Computed values

Q: What does RPA+ on r2SCAN's orbitals give for Fe hopping between interstitial positions in hexagonal lanthanum sesquioxide (singly positive, unpaired electrons: 3) (remark: this method missed its lab check)?
A: The Em in the (0 0 1) plane is 1.02 eV.